Calculated properties

Compound, Symmetry, Functional, Result
tetragonal In4AsSe3, I4/mmm, r2SCAN+rVV10, shear modulus of elasticity 27.8 GPa; Young's modulus 73.2 GPa; transverse contraction ratio 0.31; crystal density 6.66 g/cm^3; bulk modulus B 65.6 GPa; universal anisotropy index A^U 0.18
monoclinic ordered Cd0.5Zn1.5Ni2PdPtO8, C2, r2SCAN+U, shear modulus of elasticity 56 GPa
rhombohedral PtY8Te4S3, R-3m, r2SCAN+rVV10, shear modulus of elasticity 42.3 GPa; Young's modulus 107 GPa; transverse contraction ratio 0.26; crystal density 6.16 g/cm^3; bulk modulus B 74.3 GPa; universal anisotropy index A^U 1.1
triclinic C15H9BrCl2O, P-1, r2SCAN+rVV10, shear modulus of elasticity 5.1 GPa; Young's modulus 13.5 GPa; transverse contraction ratio 0.33; crystal density 1.86 g/cm^3; bulk modulus B 12.7 GPa; universal anisotropy index A^U 3.7
Y3NbAl8, R3m, r2SCAN meta-GGA, shear modulus of elasticity 78.7 GPa; Young's modulus 186 GPa; transverse contraction ratio 0.18; crystal density 4.20 g/cm^3; bulk modulus B 97.9 GPa; universal anisotropy index A^U 0.05
tetragonal intermetallic TiNiAu, I4mm, r2SCAN meta-GGA, shear modulus of elasticity 64.4 GPa; Young's modulus 173 GPa; transverse contraction ratio 0.34; crystal density 11.6 g/cm^3; bulk modulus B 181 GPa; universal anisotropy index A^U 1.6
NbSeS, P-3m1, r2SCAN+rVV10, shear modulus of elasticity 28.3 GPa; Young's modulus 71.1 GPa; transverse contraction ratio 0.25; crystal density 5.38 g/cm^3; bulk modulus B 36.3 GPa; universal anisotropy index A^U 4.2
tetragonal intermetallic YTi2Ga4, I4/mmm, r2SCAN meta-GGA, shear modulus of elasticity 62.0 GPa; Young's modulus 155 GPa; transverse contraction ratio 0.25; crystal density 6.22 g/cm^3; bulk modulus B 101 GPa; universal anisotropy index A^U 0.42